| Crystal | Symmetry | Case | Theory | Remark | Result |
|---|---|---|---|---|---|
| La$_2$Ti$_2$O$_5$S$_2$ | I4/mmm, tetragonal | electrons in the conduction band | HSE06+SOC | - | (PF/τ)_max (300 K) 9.4 ×10¹⁰ W/(m K² s); (PF/τ)_max (600 K) 19 ×10¹⁰ W/(m K² s); (PF/τ)_max (900 K) 27 ×10¹⁰ W/(m K² s) |
| Na2CeCl6 | R-3 | - | r2SCAN+rVV10 shifted to the HSE06 gap | - | static refractive index n(0) 1.77; ε$_{inf}$ 3.13; refractive index at 589 nm 1.84; Δn (long-wavelength limit) 0.044; birefringence at 589 nm 0.052; Abbe's number 14 |
| Mg2PbGeSb4 | I-4, no. 82 | - | DFT (PBEsol) | doubtful: the gap is so narrow that the bands may be crossed or inverted | calculated E$_g$^dir 0.041 eV |
| RbKAuAs | P2$_1$/m, monoclinic | - | MS2 | - | calculated VBM–CBM gap 1.1 eV |
| CrPd$_5$P | P4/mmm, tetragonal | - | MACE-MPA-0 (machine-learned potential) | - | elastic stiffness constant C$_{44}$ 47.69 GPa; Hill-averaged Poisson ratio 0.333; isotropic aggregate V$_P$ 4.721 km s⁻¹; v$_t$ (polycrystal) 2.361 km s⁻¹; elastic Debye temperature θ$_D$ 318.0 K |
| Ba$_3$Sn$_2$N$_2$ | P2$_1$/m, monoclinic | - | PBEsol with the coupling to phonons | - | Sommerfeld coefficient 6.09 mJ/(mol K²) |
| MgGeP | R-3m | - | DFT (r2SCAN) | - | principal component of the electric field gradient at the magnesium site 2.83 ×10²¹ V/m²; quadrupole asymmetry parameter for magnesium 0.00; absolute value of the nuclear quadrupole coupling constant of magnesium 13.6 MHz; highest NQR transition frequency for Mg 4.09 MHz; principal component of the electric field gradient at the germanium site -0.11 ×10²¹ V/m²; quadrupole asymmetry parameter for germanium 0.00 |
| AgCuCdSiS$_4$ | I$\bar{4}$, tetragonal | P atom occupying a Si lattice site, growth conditions giving the lowest defect formation energy | r2SCAN with HSE06 band edges | further charges may be stable | defect formation energy of the +1 charge state for E$_F$ at the valence band edge -0.34 eV; defect formation energy of the 0 charge state for E$_F$ at the valence band edge 1.54 eV; defect formation energy of the -1 charge state for E$_F$ at the valence band edge 3.40 eV |